Calculated properties

Formula  Symmetry  measured  Method  Result
magnesium metasilicate (MgSiO3)  R32  MgSiO3 (enstatite (orthorhombic), Pbca): standard entropy 66.17 J/(mol K) (298.15 K)  DFT-r2SCAN  third-law entropy at 298.15 K 51.65 J/(mol K)
GdLuSb2  R-3m  -  r²SCAN+rVV10  hull distance 2 meV atom⁻¹; atomization energy per atom 4.90 eV/atom; total DOS at the Fermi energy 0.12 per eV per atom; γ_band 1.16 mJ/(mol K²); crystal density 8.26 g/cc; heat of formation with spin-orbit effects included -1.288 eV/atom